First-principles data

compound & symmetry & functional & result \\
\hline
InAlO3 & R3c & hybrid DFT (HSE06) & unit cell volume (hexagonal axes) 304.8 Å³; number of atoms in the cell 30 \\
tetragonal Ni2V2Si3Ge & P4mm, no. 99 & hybrid DFT (HSE06) & cell volume 96.78 Å³; number of atoms in the cell 8 \\
cubic K3AuO & Pm-3m, no. 221 & DFT-PBE & cell volume V (Z = 1) 150.2 Å³ \\
fluorite CdF2 & - & DFT-PBEsol & unit cell volume 156.9 Å³; number of formula units Z 4; volume per atom 13.07 Å³ \\
tetragonal FeCo2Sb & I4/mmm, no. 139 & CHGNet 0.3.0 (machine-learned potential) & unit cell volume 107.0 Å³; number of formula units Z 2; volume per atom 13.37 Å³ \\
orthorhombic Rh6GaSn & Cmmm, no. 65 & DFT (r2SCAN) & unit cell volume (Z = 2) 231.2 Å³; volume per atom 14.45 Å³ \\
orthorhombic GdOF & Pnma, no. 62 & hybrid DFT (HSE06) & unit cell volume (Z = 4) 156.1 Å³ \\
orthorhombic Tl3AgAl2F10 & Pmm2, no. 25 & rev-vdW-DF2 & unit cell volume (Z = 1) 305.0 Å³ \\
monoclinic TaNb4P5 & C2/m, no. 12 & optB86b-vdW & unit-cell volume (20 atoms) 328.0 Å³ \\
Fe2RhB2 & P4/mbm & DFT (r2SCAN) & unit cell volume 95.60 Å³; number of formula units Z 2 \\
orthorhombic AlMoN2 & Pmma, no. 51 & DFT (r2SCAN) & cell volume V 75.45 Å³; number of formula units Z 2 \\
In7Te10 & R32 & r2SCAN+rVV10 & unit cell volume (hexagonal axes, Z = 6) 3706 Å³ \\